First-principles data

Task: estimate the r2SCAN+rVV10 result for LaAt3 (space group Cmcm).
Answer: unit-cell volume (Z = 4) 675.4 Å³

Q: What does PBE+D3(BJ) give for MgZnCl<sub>4</sub> (space group #12)?
A: The unit cell volume is 259.6 Å³, the number of atoms in the cell is 12 and the volume per atom is 21.64 Å³.

Q: What does r2SCAN+rVV10 give for WOCl<sub>2</sub> (space group #12)?
A: The cell volume V (Z = 4) is 302.7 Å³.

Task: estimate the DFT (PBE) result for NaYTe<sub>2</sub> (space group #166).
Answer: unit cell volume (hexagonal axes, Z = 3) 385.9 Å³ and volume per atom 32.16 Å³

Task: estimate the MACE-MPA-0+D3(BJ) (machine-learned potential) result for YBiO3 (space group R3c).
Answer: unit cell volume (hexagonal axes) 473.3 Å³ and number of atoms in the cell 30

Task: estimate the DFT (PBEsol) result for TaNbSe5 (space group I4mm).
Answer: cell volume 544.8 Å³, number of formula units Z 2 and volume per atom 38.91 Å³

Q: What does revTPSS give for sulvanite Cu<sub>3</sub>VS<sub>4</sub>?
A: The unit cell volume is 153.6 Å³ and the number of formula units Z is 1.

Task: estimate the r2SCAN+rVV10 result for InGaS<sub>2</sub> (space group #186).
Answer: volume of the unit cell 190.7 Å³ and number of atoms in the cell 8

Q: What does DFT (r2SCAN) give for NaAgGeS<sub>3</sub> (space group #9)?
A: The unit cell volume is 571.7 Å³ and the number of atoms in the cell is 24.

Task: estimate the r2SCAN+rVV10 result for Rb<sub>3</sub>TlO<sub>2</sub> (space group #59).
Answer: unit cell volume (12 atoms) 323.5 Å³

Q: What does DFT (PBEsol) give for Ti<sub>2</sub>Nb<sub>2</sub>CoRu<sub>3</sub> (space group #69) (remark: doubtful)?
A: The unit-cell volume (32 atoms) is 463.6 Å³.

Q: What does GFN1-xTB (tight binding) give for ZrSi<sub>7</sub>C<sub>8</sub> (space group #156)?
A: The unit cell volume is 191.5 Å³ and the number of atoms in the cell is 16.

Task: estimate the DFT (r2SCAN) result for SnHg4Se4Te (space group I-4m2).
Answer: cell volume (Z = 2) 647.1 Å³

Q: What does r2SCAN+rVV10 give for YInHfTe5 (space group P21/m)?
A: The cell volume is 1673 Å³, the number of formula units Z is 6 and the volume per atom is 34.86 Å³.

Q: What does DFT (r2SCAN) give for CoNiSi (space group #62)?
A: The cell volume V is 125.6 Å³ and the number of atoms in the cell is 12.

Task: estimate the hybrid DFT (HSE06) result for LuHfTaO<sub>6</sub> (space group #2).
Answer: volume of the conventional unit cell (36 atoms) 420.8 Å³